DFT results

Task: estimate the HSE06 + SOC result for hole transport in CrAl6Sr4O16 (I-4m2, #119).
Answer: thermopower S with 1e+18 carriers/cm³ at 600 K 657 uV/K, thermopower S with 1e+19 carriers/cm³ at 600 K 459 uV/K, thermopower S with 1e+20 carriers/cm³ at 600 K 265 uV/K and thermopower S with 1e+21 carriers/cm³ at 600 K 91 uV/K

Task: estimate the r²SCAN result for U2CeLi6N6 (P-3, #147).
Answer: unscreened plasma frequency 1.29 eV, Fermi velocity vF (rms) 1.45 ×10⁵ m/s, interconnect figure of merit ρλ 46.7 ×10⁻¹⁶ Ω m², minimum unscreened plasma frequency 0.61 eV, ωp,max 1.53 eV and figure of merit ρλ along the optimal transport axis 33.2 ×10⁻¹⁶ Ω m²

Task: estimate the r²SCAN+rVV10 result for Hf0.73Si0.21Zr0.06O1.357N0.429 glass (remark: a learned potential made the glass).
Answer: density 8.174 g cm⁻³, E-modulus 147.286 GPa, average cation coordination 5.744, mean bond length 2.062 Å and E_form -3.025 eV per atom

Task: estimate the r²SCAN+rVV10 with HSE06 band edges result for P_S in HfS3 (Cmcm, #63) (Wyckoff position 8g (0.2, 0.91, 0.25)) (remark: further charges may be stable).
Answer: number of unpaired spins in charge state +3 0.00, number of unpaired spins in charge state +1 0.00, number of unpaired spins in charge state 0 1 and number of unpaired spins in charge state -1 0.00

Q: What does r²SCAN give for GaIr2CaSi (P4/nmm, #129)?
A: The bulk modulus B is 157 GPa.

Task: estimate the r²SCAN result for the Al11La(310) surface (I4_1/amd, #141).
Answer: E_surf 0.9 J/m2

Task: estimate the r²SCAN result for ZnCr3N (P-4m2, #115).
Answer: cell volume per atom 13 Å³ per atom

Task: estimate the r²SCAN result for Ba3As2O8 (R-3m, #166).
Answer: elastic constant C11 118 GPa, elastic constant C12 52.4 GPa, elastic constant C13 51.7 GPa, elastic constant C33 159 GPa, elastic constant C44 37.2 GPa and elastic constant C14 -7.2 GPa